Calculated properties

We ran PBE on Be10O7N2 (R3m) and found that its density is 2.87 g/cm³, its energy above competing phases is 24 meV/atom and its cohesive energy is 5.94 eV/atom.
In the lab, MnF2 (P42/mnm) shows a density of 3980 kg/m³ (tetragonal, 298 K) and a cohesive energy of 294.8 kcal/mol. When rutile MnF2 is calculated with PBE, the density is 3.81 g/cm³, the energy above competing phases is -86 meV/atom and the cohesive energy is 4.41 eV/atom.
We ran r²SCAN on NaAuF2 (R-3m) and found that its density is 7.17 g/cm³, its energy above competing phases is 51 meV/atom and its cohesive energy is 3.45 eV/atom.
When YPd2Si (Pnma, #62) is calculated with r²SCAN, the density is 7.82 g/cm³, the cohesive energy is 5.25 eV/atom and the states at Fermi level is 0.36 per eV per atom.